a CoAl(110)/Nb2C(01−11) (anti-CdI2 structure) stack was studied in r2SCAN+rVV10, where its work of separation equals 3.56 J/m², its work of adhesion (capped at twice the metal surface energy) equals 3.56 J/m², its Young–Dupré contact angle equals 70.7 degrees and its interfacial distance equals 2.02 Å. Within HSE06+SOC, n-type carriers in In4SnS8 (space group #160) is found to have a Seebeck coefficient at 900 K and a carrier concentration of 1e+18 cm⁻³ of -406 μV/K, a Seebeck coefficient at 900 K and a carrier concentration of 1e+19 cm⁻³ of -218 μV/K and a Seebeck coefficient at 900 K and a carrier concentration of 1e+20 cm⁻³ of -79 μV/K. A (001) slab of DyFe2Ge2 (space group #139) (terminated by half a plane of Dy over Ge) was studied in r2SCAN, where its work function equals 3.06 eV. Within r2SCAN, CaInF5 (space group C2/c) is found to have a magnitude of the In quadrupole coupling constant of 198 MHz and a max. NQR freq. (In) of 32.1 MHz. Within r2SCAN+rVV10, C16H16CdO10S (space group #5) is found to have an E_above_hull of 216 meV atom⁻¹, an atomisation energy per atom of 4.90 eV per atom and a theoretical density of 2.03 g/cm³. Within r2SCAN, Sc4CoPd3 (space group P4/mmm) is found to have a 3d orbital population per Sc atom (occupied states) of 1.8, a barycentre of the filled part of the Sc 3d band referenced to the Fermi energy of -2.29 eV, a 3d orbital population per Co atom (occupied states) of 7.8, a barycentre of the filled part of the Co 3d band referenced to the Fermi energy of -2.10 eV, a 4d orbital population per Pd atom (occupied states) of 9.3 and a barycentre of the filled part of the Pd 4d band referenced to the Fermi energy of -3.77 eV. Within r2SCAN+rVV10 with HSE06 band edges, the Zr_{Bi} defect in BiPS4 (space group #73) (lattice site 8e (0, 0.25, 0.11), growth environment where the defect forms most readily) (remark: further charges may be stable) is found to have an E_form at the VBM (q = +1) of -0.92 eV. NbMoNi14 (space group P4/mmm) was studied in PBEsol, where its lattice constant a equals 5.018 Å and its length of lattice vector c equals 6.999 Å. Within r2SCAN, Ta9VO25 (space group #82) is found to have a Vzz(V) of 4.13 ×10²¹ V/m², a ηQ(V) of 0.00, a magnitude of the V quadrupole coupling constant of 5.19 MHz and a max. NQR freq. (V) of 1.11 MHz. Ac2FeAlO6 (space group #155) was studied in r2SCAN+U, where its V/N equals 12.1 Å^3/atom. Within r2SCAN, UMoB4 (space group #55) is found to have a 6d orbital population per U atom (occupied states) of 2.7, a barycentre of the filled part of the U 6d band referenced to the Fermi energy of -4.11 eV, a 5f orbital population per U atom (occupied states) of 2.8, a barycentre of the filled part of the U 5f band referenced to the Fermi energy of -1.09 eV, a 4d orbital population per Mo atom (occupied states) of 4.9 and a barycentre of the filled part of the Mo 4d band referenced to the Fermi energy of -3.13 eV. Within r2SCAN, CuPtF6 (space group Cc) (at 600 K) is found to have a cubic anharmonicity of the forces at classical thermal amplitudes as a percentage of the harmonic term of 25, a percentage contribution of four-phonon processes to the scattering of heat-carrying phonons of 17 and a coherences' conductivity κC as a percentage of total lattice thermal conductivity of 32. Within r2SCAN, Mg2Hg2ZnTe5 (space group R3m) (remark: doubtful) is found to have a directionally averaged lattice thermal conductivity κL at room temperature of 1.634 W/(m K), a phonon thermal conductivity perpendicular to the c-axis at room temperature of 1.969 W/(m K), a lattice thermal conductivity parallel to c (300 K) of 0.965 W/(m K) and a mean phonon thermal conductivity κph at room temperature, excluding phonon-isotope scattering of 1.651 W/(m K). ordered Ga0.5Al0.5As (space group #156) (under biaxial strain of +1.5% in the (0001) plane) was studied in SCAN, where its computed direct band gap equals 0.879 eV. BiO2 (space group #160) was studied in r2SCAN, where its average partial charge on bismuth by Bader partitioning equals 2.25 e and its average partial charge on oxygen by Bader partitioning equals -1.12 e. a film of KYS2(0001) on KHoS2(0001), fit 2 was studied in r2SCAN+rVV10 with HSE06 band edges (remark: 4f levels left out), where its valence-band edge of KYS2 above that of KHoS2 equals -0.0736 eV and its conduction-band edge of KYS2 above that of KHoS2 equals -0.00185 eV. ZnMn4S8 (space group #216) was studied in r2SCAN, where its wavelength of the reflectance dip equals 650 nm and its reflectivity at the dip equals 32 %. Within r2SCAN+rVV10, the 121Sb Mössbauer resonance in CaPdSb2 (space group #63) is found to have a site-averaged isomer shift δIS (rel. to InSb) of -0.57 mm/s. Within r2SCAN, HfPdPtAl (space group #216) is found to have a DOS at EF with SOC of 0.49 per eV per atom. CoOs3 (space group #187) was studied in r2SCAN, where its theoretical density equals 19.56 g/cm³, its ΔE vs. competing phases equals 119 meV atom⁻¹, its atomisation energy per atom equals 7.15 eV per atom and its electronic density of states at the Fermi level N(EF) equals 0.68 per eV per atom. BaLaAgSe3 (space group #63) was studied in r2SCAN+rVV10 and r2SCAN, where its effective longitudinal optical phonon frequency equals 21 meV. NbW4Mo5 (space group #123) was studied in r2SCAN, where its formation energy per atom equals -0.04 eV per atom. TaFeIrAl (space group #216) was studied in HSE06, where its K0 equals 235 GPa. A random alloy of Ba0.5Ca1.5CuO3 (space group Immm) was studied in r2SCAN, where its mean abs. μ_spin in Cu spheres equals 0.46 μB. Within HSE06, Os2PoTe3 (space group #148) is found to have a computed Eg of 0.35 eV. FrKHfO3 (space group Cmcm) was studied in HSE06, where its computed Eg equals 4.68 eV. Within r2SCAN, a (101) slab of ScNiRu (space group #74) (treated as non-magnetic) is found to have a work function of 3.04 eV. AgCuCdSnSe2S2 (space group #5) (superlattice period 1 + 1) was studied in r2SCAN, where its energy at which optical absorption first reaches 10 per micrometre equals 1.347 eV, its reflectance R at λ = 589 nm equals 20.70 %, its real part of the complex refractive index at 589 nm equals 2.365, its 589 nm extinction coefficient equals 0.779, its real part of the complex refractive index at 193 nm equals 2.130 and its 193 nm extinction coefficient equals 1.813. Within HSE06+SOC, holes in Sr3(BO3)2 (space group R-3c) is found to have a Seebeck coefficient at 600 K and a carrier concentration of 1e+18 cm⁻³ of 774 μV/K, a Seebeck coefficient at 600 K and a carrier concentration of 1e+19 cm⁻³ of 576 μV/K, a Seebeck coefficient at 600 K and a carrier concentration of 1e+20 cm⁻³ of 378 μV/K and a Seebeck coefficient at 600 K and a carrier concentration of 1e+21 cm⁻³ of 182 μV/K. Cs2CdCrBr6 (space group I4/mmm) was studied in r2SCAN+U+rVV10, where its net magnetization equals 0.40 μ_B/atom. Within r2SCAN, AuIrS2 (space group #194) (300 K) is found to have a κ_lat (a axis) of 38 W/(m K), a κph ∥ b of 38 W/(m K) and a lattice thermal conductivity along the c axis of 49 W/(m K). Within r2SCAN, TlBS2 (space group #166) (600 K) is found to have an intragranular κ_lat along the a axis (grain size 100 nm) of 0.77 W/(m K), a κL ∥ b (within one 100 nm grain) of 0.77 W/(m K) and a κL ∥ c (within one 100 nm grain) of 0.20 W/(m K).